TiTaRe2Mo4 [R-3m] | PET-MAD-S 1.6 (machine-learned potential) | unit cell volume (hexagonal axes) 374.0 Å³ | number of formula units Z 3 | volume per atom 15.58 Å³
CaZn3O4 [Amm2] | rigid-ion Morse (force field) | cell volume V 220.0 Å³ | number of formula units Z 2
Y2TeS2 [Immm] | r2SCAN+rVV10 | unit cell volume (10 atoms) 298.7 Å³
Ca2SnTiO6 [P4/mmm] | AM05+U | unit-cell volume 123.8 Å³ | number of atoms in the cell 10
W2SSe3 [P3m1] | vdW-DF-cx | volume of the conventional unit cell 118.5 Å³ | number of atoms in the cell 6
YRhPt2Si2 [P-3m1] | r2SCAN | unit cell volume (Z = 1) 99.72 Å³
TiTaCSi [R3m] | PET-OMat-S (machine-learned potential) | cell volume (hexagonal axes, 12 atoms) 163.2 Å³ | volume per atom 13.60 Å³
SrYbSi4N7 [P63mc] | r2SCAN | volume of the unit cell 302.1 Å³ | number of formula units Z 2 | volume per atom 11.62 Å³